Zn5S3Se2 in R3m; Stillinger-Weber (force field); unit cell volume (hexagonal axes, 30 atoms) 630.6 Å³